Formula & Space group & Case & experimental value & Method & Remark & Result \\
\hline
Sc$_{2}$Au$_{2}$Ga & P4/mbm & - & - & r2SCAN & - & absolute value of the nuclear quadrupole coupling constant of gallium 18.4 MHz; highest Ga NQR frequency 9.21 MHz \\
PbZn$_{3}$Se$_{2}$Te$_{2}$ & Amm2 & - & - & HSE06 & doubtful: it includes the strain energy of another functional's geometry & enthalpy of formation -0.58 eV per atom \\
CaSc4Pd5 & P4/mmm & - & - & r2SCAN & - & Ca 3d projected DOS at the Fermi level (states/eV per Ca atom) 0.43; Sc 3d projected DOS at the Fermi level (states/eV per Sc atom) 0.64; Pd 4d projected DOS at the Fermi level (states/eV per Pd atom) 0.13 \\
Nb$_{2}$Zn & P4$_{2}$/mnm & - & - & r2SCAN & - & atomic volume 16.5 Å³ per atom \\
Zr$_{3}$Ag$_{2}$Al$_{7}$ & R-3m & - & - & r2SCAN & - & ħω_p (intraband, unscreened) 2.96 eV; smallest eigenvalue of the unscreened plasma frequency tensor 2.70 eV; lowest plasmon frequency 15.48 eV; absorptance averaged over the solar spectrum in the opaque limit 43 %; T$_{lum}$ (film thickness 10 nm) 19 %; width of the energy range where the principal components of Re ε differ in sign 0.00 eV \\
Ge3SSeTe(010) slab & Cm, monoclinic & 5.9 Å film & - & LDA & - & surface IP 4.99 eV \\
MgRhIrZn & F-43m & - & - & r2SCAN & - & perceptual lightness L* 75; CIELAB a* 5; yellowness (b*) 3; CIELAB chroma C* 5 \\
Be$_{4}$CdZn$_{3}$Te$_{8}$ & P3m1 & - & - & PET-MAD-S 1.6 (machine-learned potential) & - & minimum optical phonon frequency ω$_{min}$ at the Γ point (imaginary modes negative) 22.60 cm-1; mean phonon thermal conductivity κ$_{ph}$ at a temperature of 300 K 10.43 W m-1 K-1; κ$_{lat}$ ⊥ c at 300 K 12.48 W m-1 K-1; c-axis phonon thermal conductivity κ$_{ph}$ at T = 300 K 6.334 W m-1 K-1; orientation-averaged phonon thermal conductivity at 300 K for isotopically pure material 11.08 W m-1 K-1 \\
ScMnB4 & Pbam & - & - & r2SCAN & - & bulk modulus B$_{0}$ 219 GPa \\
SrGeN$_{2}$ & Pbca & - & - & r2SCAN & - & electron effective mass along [100] 0.30 m_0; m$_{e}$*[010] 0.31 m_0; m$_{e}$*[001] 0.35 m_0 \\
MgTi$_{3}$Pd$_{12}$ & P4/mmm & - & - & r2SCAN & - & bulk modulus B$_{0}$ 177 GPa \\
Cs3Dy2TmSe6 & C2/m, monoclinic & - & - & r2SCAN+rVV10 shifted to the HSE06 gap & 4f levels left out & direct absorption onset at α = 1 μm⁻¹ 3.35 eV; computed onset energy in excess of the band gap E$_{g}$ 0.78 eV; direct absorption onset at α = 10 μm⁻¹ 3.43 eV; optical absorption coefficient for vertical transitions at a wavelength of 589 nm 0.00 per μm; theoretical maximum power conversion efficiency of a 0.5 μm thick solar cell from direct absorption 1.5 % \\
TlInBr$_{3}$ & P2$_{1}$/c & - & - & r2SCAN+rVV10 & - & thallium electric field gradient (V$_{zz}$) -7.24 ×10²¹ V/m²; quadrupole asymmetry parameter for thallium 0.96; indium electric field gradient (V$_{zz}$) -12.5 ×10²¹ V/m²; quadrupole asymmetry parameter for indium 0.30; absolute value of the nuclear quadrupole coupling constant of indium 233 MHz; highest In NQR frequency 38.5 MHz \\
alpha-GaPO4 & P3121 & Al on Ga's site, in the growth that favours it most & - & r2SCAN with HSE06 band edges & Its formation energy is below zero at every Fermi level, so either the crystal takes up this defect in bulk, or a competing phase that would limit it isn't listed & defect formation energy at the valence band maximum (q = 0) -0.12 eV \\
Ta2CrSi6 & C222 & - & - & r2SCAN & - & tantalum electric field gradient (V$_{zz}$) -7.95 ×10²¹ V/m²; quadrupole asymmetry parameter for tantalum 0.40; absolute value of the nuclear quadrupole coupling constant of tantalum 609 MHz; highest Ta NQR frequency 128 MHz; chromium electric field gradient (V$_{zz}$) 1.61 ×10²¹ V/m²; quadrupole asymmetry parameter for chromium 0.08 \\
sillenite-type bismuth silicon oxide & - & (100)-oriented surface, terminated by 2 O, with 4 Bi beneath, from the bulk band edges & - & HSE06 & - & E$_{vac}$ − E$_{CBM}$ 2.41 eV \\
KCuSbBr$_{6}$ & C2 & - & - & HSE06 & - & max. abs. magnetic moment per Cu atom (within atomic spheres) 0.59 μB \\
Y$_{2}$ZrS$_{5}$ & Pnma & - & - & r2SCAN & without LO-TO splitting & maximum zone-center phonon frequency (no LO-TO splitting) 361 cm-1 \\
thenardite (sodium sulphate) & - & electron transport & - & HSE06 + spin-orbit coupling & - & thermoelectric power (TEP) at 600 K with doping of 1e+18 per cubic centimetre -500 μV K⁻¹; thermoelectric power (TEP) at 600 K with doping of 1e+19 per cubic centimetre -305 μV K⁻¹; thermoelectric power (TEP) at 600 K with doping of 1e+20 per cubic centimetre -129 μV K⁻¹ \\
YWB$_{4}$ & Pbam & tungsten vacancy (V$_{\mathrm{W}}$) & - & r2SCAN with HSE06 band edges & further charges may be stable & no. of unpaired electrons for defect charge -1 1; no. of unpaired electrons for defect charge -2 0.00 \\
azurite (Cu$_{3}$(CO$_{3}$)$_{2}$(OH)$_{2}$) & - & - & formation enthalpy = -1632 kJ/mol (azurite, 298 K) & r2SCAN & - & enthalpy of formation -1.10 eV per atom \\
AgScV$_{2}$O$_{7}$ & C2 & - & - & r2SCAN & - & elastic tensor component C$_{11}$ 157 GPa; elastic tensor component C$_{12}$ 70.8 GPa; elastic tensor component C$_{13}$ 85.0 GPa; elastic tensor component C$_{22}$ 105 GPa; elastic tensor component C$_{23}$ 82.7 GPa; elastic tensor component C$_{33}$ 158 GPa \\
β-NH$_{4}$CH$_{2}$O$_{2}$N & - & - & - & r2SCAN+rVV10 & - & carbon electric field gradient (V$_{zz}$) 3.07 ×10²¹ V/m²; quadrupole asymmetry parameter for carbon 0.09 \\
K5MnH8 & Cmmm & - & - & r2SCAN shifted to the HSE06 gap & - & computed onset energy in excess of the band gap E$_{g}$ 2.08 eV; direct absorption onset at α = 10 μm⁻¹ 5.71 eV; optical absorption coefficient for vertical transitions at a wavelength of 589 nm 0.00 per μm; theoretical maximum power conversion efficiency of a 0.5 μm thick solar cell from direct absorption 1.2 % \\
Mn$_{2}$Fe$_{3}$Sn(PO$_{4}$)$_{6}$ & P1 & - & - & r2SCAN+U & - & electronic density of states N(E$_{F}$) with SO coupling 0.16 per eV per atom \\
calcium selenate (CaSeO$_{4}$) & I4$_{1}$/a & at 600 K & - & r2SCAN & - & frequency below which phonons contribute 50% of κ$_{L}$ in 100 nm grains 93 cm-1; frequency below which phonons contribute 90% of κ$_{L}$ in 100 nm grains 235 cm-1 \\
CsTmZnTe$_{3}$ & Cmcm & - & - & r2SCAN+rVV10 & - & average Bader volume of Cs 38.8 Å³; average Bader volume of Tm 16.3 Å³; average Bader volume of Zn 16.2 Å³; average Bader volume of Te 46.0 Å³ \\
VPt$_{2}$Zn & I4/mmm & - & - & r2SCAN & - & max. atomic-sphere spin moment m$_{s}$ 1.82 μB \\
TiRu$_{3}$RhAl$_{3}$ & P4mm & (110)-oriented surface, 4.2 Å film & - & r2SCAN & - & electronic DOS in a window of about ±0.2 eV centered on the Fermi energy 1.022 states/eV per atom \\
BaCuSn & P4/nmm & - & - & PET-OMat-S (machine-learned potential) & - & minimum optical phonon frequency ω$_{min}$ at the Γ point (imaginary modes negative) 14.20 cm-1 \\
Rb$_{2}$MnSe$_{2}$ & Ibam & neutral rubidium vacancy (V$_{\mathrm{Rb}}$), 30-atom cell & - & PBEsol+DMFT & not the ground state & highest long-lived on-site d-electron moment in the paramagnetic (PM) phase 4.768 μB; largest instantaneous d-shell magnetic moment 4.793 μB \\
ordered Cd$_{0.2}$Zn$_{0.8}$Se & I-4m2 & - & - & r2SCAN + spin-orbit coupling & - & Seebeck coefficient at zero doping and T = 900 K -649 μV K⁻¹ \\